Computed values

rock-salt ZrN (space group Fm-3m) | r²SCAN | unit cell volume (8 atoms) 96.58 Å³ | volume per atom 12.07 Å³
TiWSSe3 (space group P3m1) | rVV10 | volume of the conventional unit cell 127.7 Å³ | number of atoms in the cell 6
Al2 Cu3 Rh3 (space group R-3m) | GGA-PBE | unit-cell volume (hexagonal axes) 326.4 Å³ | number of formula units Z 3 | volume per atom 13.60 Å³
Ba2 O6 Sc1 Te1 (space group Fm-3m) | r²SCAN | conventional cell volume 577.6 Å³ | number of formula units Z 4 | volume per atom 14.44 Å³